{"compound": "RaAgAmSe3", "space_group": "Cmcm", "method": "r²SCAN+rVV10", "mean Bader charge (Ag) [e]": 0.15, "mean Bader charge (Ra) [e]": 1.50, "mean Bader charge (Am) [e]": 1.62, "mean Bader charge (Se) [e]": -1.09}
{"compound": "Zr3Co2Zn3", "space_group": "P-62m", "method": "r²SCAN", "mean Bader basin volume (Zr) [Å³]": 14.6, "mean Bader basin volume (Co) [Å³]": 17.1, "mean Bader basin volume (Zn) [Å³]": 18.4}